First-principles data

Task: estimate the DFT (r2SCAN) result for YAlGeO₅ in Pbam ((010) in-plane biaxial strain of +1.5%).
Answer: longest center-to-vertex distance in the Y coordination polyhedron 2.547 Å and out-of-plane strain normal to (010) -0.992 %

Q: What does DFT (r2SCAN) give for Y₂Sc₂Se₃S in Pm ((001) in-plane biaxial strain of -2%)?
A: The longest center-to-vertex distance in the Y coordination polyhedron is 2.950 Å and the out-of-plane strain normal to (001) is 1.682 %.